Formula, Symmetry, System, Functional, Result
orthorhombic Sc₂BiTe, Pbcm, (1 0 0) surface plane, r²SCAN, E_surf 0.77 J/m^2
Co2UN2, I41/amd, -, r²SCAN, mass density 10.39 g/cm3; ΔE vs. competing phases 444 meV atom⁻¹; cohesive energy Ec 5.39 eV per atom; N(EF) 0.50 per eV per atom